Computed values

compound; symmetry; method; result
RbHgHF6; #2; r²SCAN; magnitude of the H quadrupole coupling constant 0.048 MHz
AuPd2Mn2; #12; r²SCAN; "magnitude of the Pd quadrupole coupling constant 28.2 MHz; frequency of the uppermost Pd NQR line 8.25 MHz"
ZnHfBaAs3; #11; r2SCAN+rVV10; "magnitude of the Hf quadrupole coupling constant 690 MHz; frequency of the uppermost Hf NQR line 143 MHz; Vzz(Zn) 1.69 ×10²¹ V/m²; ηQ(Zn) 0.66; magnitude of the Zn quadrupole coupling constant 4.97 MHz; frequency of the uppermost Zn NQR line 1.39 MHz"
ScZrS3; P-6c2; r²SCAN; "magnitude of the Zr quadrupole coupling constant 41.8 MHz; frequency of the uppermost Zr NQR line 12.5 MHz; Vzz(S) -2.17 ×10²¹ V/m²; ηQ(S) 0.08; magnitude of the S quadrupole coupling constant 3.64 MHz; frequency of the uppermost S NQR line 1.82 MHz"
ZrHfCSb; #187; r²SCAN; "magnitude of the Zr quadrupole coupling constant 9.46 MHz; frequency of the uppermost Zr NQR line 2.84 MHz; Vzz(C) 0.09 ×10²¹ V/m²; ηQ(C) 0.00"
CuMgSc; #189; r²SCAN; "magnitude of the Mg quadrupole coupling constant 1.55 MHz; frequency of the uppermost Mg NQR line 0.436 MHz"
Al7Ag2La2Sr; #166; r²SCAN; "magnitude of the La quadrupole coupling constant 3.92 MHz; frequency of the uppermost La NQR line 0.840 MHz; Vzz(Ag) -4.90 ×10²¹ V/m²; ηQ(Ag) 0.00"
Ti2Ni9Ge; P4/mmm; r²SCAN; "magnitude of the Ge quadrupole coupling constant 3.02 MHz; frequency of the uppermost Ge NQR line 0.504 MHz"
BaSrPuO6; P312; r²SCAN; "magnitude of the Sr quadrupole coupling constant 65.4 MHz; frequency of the uppermost Sr NQR line 10.9 MHz; Vzz(O) 5.26 ×10²¹ V/m²; ηQ(O) 0.26; magnitude of the O quadrupole coupling constant 3.26 MHz; frequency of the uppermost O NQR line 0.964 MHz"
PdScGe; #62; r²SCAN; "magnitude of the Pd quadrupole coupling constant 48.1 MHz; frequency of the uppermost Pd NQR line 13.2 MHz; Vzz(Ge) 4.28 ×10²¹ V/m²; ηQ(Ge) 0.60; magnitude of the Ge quadrupole coupling constant 20.3 MHz; frequency of the uppermost Ge NQR line 3.28 MHz"
CaSr2TeO6; #148; r²SCAN; "magnitude of the Ca quadrupole coupling constant 1.22 MHz; frequency of the uppermost Ca NQR line 0.261 MHz; Vzz(Te) 0.123 ×10²¹ V/m²; ηQ(Te) 0.00; Vzz(O) 9.66 ×10²¹ V/m²; ηQ(O) 0.16"
Zn4Pt2Sc; #136; r²SCAN; "magnitude of the Zn quadrupole coupling constant 17.0 MHz; frequency of the uppermost Zn NQR line 5.05 MHz"
RuPuAsH2; #63; r²SCAN; "magnitude of the As quadrupole coupling constant 65.9 MHz; frequency of the uppermost As NQR line 36.9 MHz; Vzz(H) 0.65 ×10²¹ V/m²; ηQ(H) 0.13; magnitude of the H quadrupole coupling constant 0.045 MHz; frequency of the uppermost H NQR line 0.035 MHz"
NpLiSbS4; #74; r2SCAN+rVV10; "magnitude of the Sb quadrupole coupling constant 49.5 MHz; frequency of the uppermost Sb NQR line 13.2 MHz"
Nb2CuSe4S2; #12; r2SCAN+rVV10; "magnitude of the Nb quadrupole coupling constant 39.9 MHz; frequency of the uppermost Nb NQR line 6.49 MHz; Vzz(S) 6.36 ×10²¹ V/m²; ηQ(S) 0.17; magnitude of the S quadrupole coupling constant 10.7 MHz; frequency of the uppermost S NQR line 5.36 MHz"
ScBaF5; #71; r²SCAN; "magnitude of the Sc quadrupole coupling constant 22.6 MHz; frequency of the uppermost Sc NQR line 4.51 MHz"
Al3PdSr; #107; r²SCAN; "magnitude of the Pd quadrupole coupling constant 21.7 MHz; frequency of the uppermost Pd NQR line 6.51 MHz"
CrCuRbF6; #5; r2SCAN+U; "magnitude of the Cr quadrupole coupling constant 12.3 MHz; frequency of the uppermost Cr NQR line 6.23 MHz"
O1-nickel dioxide; -; r2SCAN+U+rVV10; "magnitude of the O quadrupole coupling constant 2.50 MHz; frequency of the uppermost O NQR line 0.749 MHz"
Cu3PtNi3; #176; r²SCAN; "magnitude of the Cu quadrupole coupling constant 5.33 MHz; frequency of the uppermost Cu NQR line 2.67 MHz"
GaIr2Mn2Ti2Ge; #115; r²SCAN; "magnitude of the Ga quadrupole coupling constant 9.31 MHz; frequency of the uppermost Ga NQR line 4.65 MHz; Vzz(Ge) 3.85 ×10²¹ V/m²; ηQ(Ge) 0.00; magnitude of the Ge quadrupole coupling constant 18.3 MHz; frequency of the uppermost Ge NQR line 3.04 MHz"
Rb5AsSe4Cl2; Amm2; r2SCAN+rVV10; "magnitude of the Cl quadrupole coupling constant 2.92 MHz; frequency of the uppermost Cl NQR line 1.54 MHz"
LiCaBr3; P21/m; r2SCAN+rVV10; "magnitude of the Ca quadrupole coupling constant 0.716 MHz; frequency of the uppermost Ca NQR line 0.149 MHz"
MoNbSe4; #187; r2SCAN+rVV10; "magnitude of the Mo quadrupole coupling constant 4.31 MHz; frequency of the uppermost Mo NQR line 1.29 MHz"